Simulation summary

compound	symmetry	functional	result
RuRe2O6	No. 60	r2SCAN	unit cell volume (36 atoms) 370.4 Å³; volume per atom 10.29 Å³
SrCrSb	No. 129	r2SCAN+rVV10	unit cell volume (6 atoms) 163.3 Å³
BaGeF2I2	No. 166	LDA	unit cell volume (hexagonal axes, 18 atoms) 469.7 Å³
InGa3PSb3	P1	PET-OMAD-S (machine-learned potential)	unit cell volume 221.0 Å³; number of atoms in the cell 8
NbAs	No. 109	PBEsol	unit cell volume (Z = 4) 137.6 Å³
WN	Pm-3m	r2SCAN	unit cell volume (6 atoms) 68.94 Å³
CaCuO2	Cmmm	MACE-MPA-0 (machine-learned potential)	unit cell volume 193.2 Å³; number of atoms in the cell 16
rutile WO2	-	r2SCAN	unit cell volume 66.00 Å³; number of atoms in the cell 6; volume per atom 11.00 Å³